Formula & Space group & Case & Functional & Mean distance to the nearest neighbour [Å] & Distance between the film's outermost nuclei [Å] & Shortest distance between two atoms [Å] \\
\hline
tetragonal Cu2NiZn3 (110) surface & #123 & 3.7-Å-thick slab & DFT (r2SCAN) & 2.475 & 2.160 & 2.436 \\